the ZnIn4Ga (110) surface (space group I422, No. 97) (top layer half a plane of In, then In) was studied in r2SCAN meta-GGA, where its γ_surf equals 0.45 J/m².
Within r2SCAN+rVV10, the FeCuO3 (0001) surface (space group R-3, No. 148) (4.5 Å thick film) (remark: not the ground state; doubtful: it includes the strain energy of another functional's geometry) is found to have a γ_surf of 0.79 J/m².
Within r2SCAN meta-GGA, the (10-1) surface of Cd7ZnIn16Br32 (space group C2/m) is found to have a γ_surf of 0.10 J/m².
the Mn3Sn (331) surface (space group Fm-3m, No. 225) was studied in r2SCAN meta-GGA, where its γ_surf equals 1.15 J/m².
Within r2SCAN meta-GGA, the Hf9W4S (10-10) surface (space group P6_3/mmc, No. 194) is found to have a γ_surf of 1.78 J/m².
the Mg6Ge2Si (110) surface (space group Immm, No. 71) was studied in r2SCAN meta-GGA, where its γ_surf equals 0.66 J/m².
The (130) surface of Al5As3S3 (space group I212121) was studied in r2SCAN+rVV10 (remark: may be polar), where its γ_surf equals 0.91 J/m².
the Sc2ZrCu (110) surface (space group P4/mmm, No. 123) (top layer Sc2ZrCu, then Sc2ZrCu) was studied in r2SCAN meta-GGA, where its γ_surf equals 1.35 J/m².
Within r2SCAN meta-GGA, the Mg2Pd2Ga (013) surface (space group Immm, No. 71) is found to have a γ_surf of 1.05 J/m².
the Ca2Fe2Ge2N (010) surface (space group C2/m, No. 12) (3.9 Å thick film) was studied in r2SCAN+rVV10 (remark: doubtful: it includes the strain energy of another functional's geometry), where its γ_surf equals 1.60 J/m².
the Y2MoO6 (110) surface (space group C2/c, No. 15) was studied in r2SCAN meta-GGA, where its γ_surf equals 0.90 J/m².
the weberite-type La3TaO7 (011) surface (top layer O, then 2 O) was studied in r2SCAN meta-GGA, where its γ_surf equals 0.84 J/m².
the UPd2Al3 (21-31) surface (space group P6/mmm, No. 191) was studied in r2SCAN meta-GGA, where its γ_surf equals 1.69 J/m².
The (1-11) surface of Ga3OBr5 (space group P-1) was studied in r2SCAN+rVV10, where its γ_surf equals 0.13 J/m².
Within r2SCAN meta-GGA, the ZnGa2S4 (001) surface (space group P-42m, No. 111) is found to have a γ_surf of 0.61 J/m².
Within r2SCAN meta-GGA, the full-Heusler Co2CrGa (110) surface (top layer Co2CrGa, then Co2CrGa) is found to have a γ_surf of 2.34 J/m².
A (221)-oriented surface of (BF3)(PF3) (space group P2_13, No. 198) was studied in r2SCAN+rVV10 (remark: perhaps lowered by a distortion), where its γ_surf equals 0.04 J/m².
Within r2SCAN meta-GGA, the NbGaSi (111) surface (space group Cmcm, No. 63) is found to have a γ_surf of 1.77 J/m².
Within r2SCAN meta-GGA, the Ba2AlSiP (010) surface (space group P2_1/m, No. 11) (13.0 Å thick film) is found to have a γ_surf of 0.76 J/m².
the AgCu2AsTe4 (112) surface (space group I-4, No. 82) was studied in r2SCAN meta-GGA, where its γ_surf equals 0.28 J/m².
Within r2SCAN+rVV10, the Mg3Bi2Te (11-2) surface (space group C2/m, No. 12) (remark: perhaps lowered by a distortion) is found to have a γ_surf of 0.36 J/m².
Within r2SCAN+rVV10, the Dy2SbSe (010) surface (space group Pmmn, No. 59) is found to have a γ_surf of 0.70 J/m².
the ScZrInGa (110) surface (space group P4mm, No. 99) (8.7 Å thick film) was studied in GGA-PBEsol, where its γ_surf equals 1.29 J/m².
Within r2SCAN+rVV10, the ordered GeTe0.5Se0.5 (010) surface (space group Pm, No. 6) is found to have a γ_surf of 0.41 J/m².